DFT results

With r2SCAN meta-GGA, we obtain for the complex formed by a La vacancy and an O vacancy in rhombohedral LaAlO3 a lowest energy found relative to the nearest-neighbour configuration for defects 4.56 Å apart in charge state -1 of 0.19 eV, a lowest energy found relative to the nearest-neighbour configuration for defects 4.64 Å apart in charge state -1 of 0.21 eV and a lowest energy found relative to the nearest-neighbour configuration for defects 4.65 Å apart in charge state -1 of 0.21 eV. With r2SCAN meta-GGA, we obtain for the complex formed by a Cl atom occupying an O lattice site and a Zr atom occupying an Al lattice site in α-Al2O3 a lowest energy found relative to the nearest-neighbour configuration for defects 3.22 Å apart in charge state +2 of -0.13 eV, a lowest energy found relative to the nearest-neighbour configuration for defects 3.43 Å apart in charge state +2 of -0.12 eV, a lowest energy found relative to the nearest-neighbour configuration for defects 3.56 Å apart in charge state +2 of 0.01 eV, a lowest energy found relative to the nearest-neighbour configuration for defects 3.86 Å apart in charge state +2 of 0.01 eV, a lowest energy found relative to the nearest-neighbour configuration for defects 4.16 Å apart in charge state +2 of 0.05 eV and a lowest energy found relative to the nearest-neighbour configuration for defects 4.33 Å apart in charge state +2 of 0.05 eV.